Task: estimate the r²SCAN result for InGa2 in I4/mmm (on the lattice of InSn2).
Answer: directionally averaged bare plasma frequency 8.059 eV, bare in-plane plasma frequency ω_p,ab 8.686 eV, Drude plasma frequency for light polarized along c 6.627 eV, ρ × λ (directional average) 9.353 10⁻¹⁶ Ω m², (ρλ)_ab 8.094 10⁻¹⁶ Ω m² and ρ_0λ along c 13.57 10⁻¹⁶ Ω m²

Q: What does r²SCAN give for Y2Pt2Cu in Immm?
A: The directionally averaged bare plasma frequency is 3.524 eV and the ρ × λ (directional average) is 20.51 10⁻¹⁶ Ω m².